[r2SCAN+U] potassium yttrium nickel oxide (KY2NiO5) in No. 62: atomic volume = 13.2 A^3/atom
[r²SCAN] lutetium oxysulphide (Lu2O2S) in No. 194: atomic volume = 15.4 A^3/atom
[r²SCAN] cesium copper oxide (Cs3CuO3) in No. 2, spin polarisation off: density ρ = 5.31 g/cm3, energy of cohesion = 3.22 eV atom⁻¹
[r2SCAN+rVV10] thallium iron oxide (TlFeO3) in No. 194: site magnetic moment (max.) = 3.70 Bohr magnetons, μ_0M_s = 0.00 T, energy of the lowest non-ferromagnetic order relative to the ferromagnetic state = -235 meV per magnetic atom
[PET-OMat-S (machine-learned potential)] rock-salt TiN in Fm-3m, +3% uniaxial strain along [001], other dimensions held: lowest optical phonon frequency at Γ (imaginary shown as negative) = 411.2 cm^-1
[r2SCAN+rVV10] zirconium vanadium fluoride (ZrVF6) in No. 225: net magnetization = 0.00 μ_B/atom
[PBEsol] epsilon-iron monosilicide, at 8 GPa: atomic volume = 10.4 A^3/atom
[PBEsol] Cu3Au-type PtCu3, +2.4% strain along the [001] axis, no transverse cell relaxation: lowest optical phonon frequency at Γ (imaginary shown as negative) = 133.0 cm^-1
[LAK] Ge2Si in No. 141, +2% biaxial strain parallel to (001): computed bandgap energy = 0.75 eV
[r2SCANh] K2NiF4-type rubidium tetrafluorozincate: formation energy from the elements = -2.89 eV atom⁻¹
[r²SCAN] CaMg(PO4)F in No. 15: atomic volume = 11.4 A^3/atom
[r2SCAN+rVV10] BaAg4TeSe2 in No. 123: bulk modulus K = 57 GPa